Calculations on cadmium hexafluorozirconate (CdZrF<sub>6</sub>) (Fm-3m) (compare: mixture) with RPBE yield a band gap in RPBE of 5.97 eV.
Calculations on InMgSc (P3m1) (compare: mixture) with RPBE yield a band gap in RPBE of 0.00 eV.